DFT results

Formula  Space group  Theory  Remark  Result
Tm2NbCo2  Immm  r2SCAN  4f moments left out  largest site-resolved magnetic moment 0.74 Bohr magnetons; volume magnetization μ0M 0.00 T; absolute spin polarisation at the Fermi level 0.00 %; energy of the lowest non-ferromagnetic order relative to the ferromagnetic state -8 meV per magnetic atom
Na2Cu5Si4O14  P-1  r2SCAN+U  -  largest site-resolved magnetic moment 0.72 Bohr magnetons; volume magnetization μ0M 0.00 T; energy of the lowest non-ferromagnetic order relative to the ferromagnetic state -7 meV per magnetic atom
Bi7Ga16NbS32  I4  r2SCANh  the magnetic order is undecided  largest site-resolved magnetic moment 1.26 Bohr magnetons; volume magnetization μ0M 0.02 T
CoNi2P  I-4  r2SCAN+rVV10  the magnetic order is undecided  largest site-resolved magnetic moment 0.89 Bohr magnetons; volume magnetization μ0M 0.00 T; absolute spin polarisation at the Fermi level 0.00 %; energy of the lowest non-ferromagnetic order relative to the ferromagnetic state -3 meV per magnetic atom
CoRh2F12  R-3  r2SCAN+U+rVV10  the magnetic order is undecided  largest site-resolved magnetic moment 2.71 Bohr magnetons; volume magnetization μ0M 0.00 T; energy of the lowest non-ferromagnetic order relative to the ferromagnetic state -1 meV per magnetic atom
Sr2Ti2As2OF2  I4/mmm  r2SCAN  -  largest site-resolved magnetic moment 0.46 Bohr magnetons; volume magnetization μ0M 0.00 T; energy of the lowest non-ferromagnetic order relative to the ferromagnetic state -25 meV per magnetic atom
CePd3S4  Pm-3n  r2SCAN  the magnetic order is undecided  largest site-resolved magnetic moment 0.87 Bohr magnetons; volume magnetization μ0M 0.00 T; absolute spin polarisation at the Fermi level 0.00 %; energy of the lowest non-ferromagnetic order relative to the ferromagnetic state -2 meV per magnetic atom
V9Fe3Ga4  Pm  r2SCAN  the magnetic order is undecided  largest site-resolved magnetic moment 2.14 Bohr magnetons; volume magnetization μ0M 0.07 T; absolute spin polarisation at the Fermi level 31 %
La2Co2Al  C2/c  r2SCAN  -  largest site-resolved magnetic moment 1.08 Bohr magnetons; volume magnetization μ0M 0.00 T; absolute spin polarisation at the Fermi level 0.00 %; energy of the lowest non-ferromagnetic order relative to the ferromagnetic state -10.4 meV per magnetic atom
μ-Nb6Co7  R-3m  r2SCAN  the magnetic order is undecided  largest site-resolved magnetic moment 1.90 Bohr magnetons; volume magnetization μ0M 0.00 T; absolute spin polarisation at the Fermi level 0.00 %; energy of the lowest non-ferromagnetic order relative to the ferromagnetic state -4 meV per magnetic atom
CoNi2  P-3m1  r2SCAN  -  largest site-resolved magnetic moment 1.99 Bohr magnetons; volume magnetization μ0M 1.21 T; absolute spin polarisation at the Fermi level 72 %; energy of the lowest non-ferromagnetic order relative to the ferromagnetic state 29 meV per magnetic atom
NiCoTe3  R-3m  r2SCAN+rVV10  -  largest site-resolved magnetic moment 1.73 Bohr magnetons; volume magnetization μ0M 0.00 T; absolute spin polarisation at the Fermi level 0.00 %; energy of the lowest non-ferromagnetic order relative to the ferromagnetic state -33 meV per magnetic atom
Ti5As2  Pnma  r2SCAN+rVV10  the magnetic order is undecided  largest site-resolved magnetic moment 0.35 Bohr magnetons; volume magnetization μ0M 0.10 T; absolute spin polarisation at the Fermi level 16 %
CoNi4Be  P4/mmm  r2SCAN  -  largest site-resolved magnetic moment 2.01 Bohr magnetons; volume magnetization μ0M 0.00 T; absolute spin polarisation at the Fermi level 0.00 %; energy of the lowest non-ferromagnetic order relative to the ferromagnetic state -5 meV per magnetic atom
FeNiGa6  Pmn2_1  r2SCAN+rVV10  -  largest site-resolved magnetic moment 0.69 Bohr magnetons; volume magnetization μ0M 0.00 T; absolute spin polarisation at the Fermi level 0.00 %; energy of the lowest non-ferromagnetic order relative to the ferromagnetic state -8 meV per magnetic atom
TaMoCrC  P2_1/c  r2SCAN  -  largest site-resolved magnetic moment 1.48 Bohr magnetons; volume magnetization μ0M 0.32 T; absolute spin polarisation at the Fermi level 19 %; energy of the lowest non-ferromagnetic order relative to the ferromagnetic state 8 meV per magnetic atom
Mg2RuRh  I4/mmm  r2SCAN  -  largest site-resolved magnetic moment 0.94 Bohr magnetons; volume magnetization μ0M 0.23 T; absolute spin polarisation at the Fermi level 46 %; energy of the lowest non-ferromagnetic order relative to the ferromagnetic state 7 meV per magnetic atom
HfRh2Pt6  P-31m  r2SCAN  -  largest site-resolved magnetic moment 0.57 Bohr magnetons; volume magnetization μ0M 0.00 T; absolute spin polarisation at the Fermi level 0.00 %; energy of the lowest non-ferromagnetic order relative to the ferromagnetic state -12 meV per magnetic atom
MnGa3  P42/mnm  r2SCAN  -  largest site-resolved magnetic moment 2.08 Bohr magnetons; volume magnetization μ0M 0.00 T; absolute spin polarisation at the Fermi level 0.00 %; energy of the lowest non-ferromagnetic order relative to the ferromagnetic state -39 meV per magnetic atom
YZr4O9  P1  r2SCAN  the magnetic order is undecided  largest site-resolved magnetic moment 0.16 Bohr magnetons; volume magnetization μ0M 0.07 T; energy of the lowest non-ferromagnetic order relative to the ferromagnetic state 0.0 meV per magnetic atom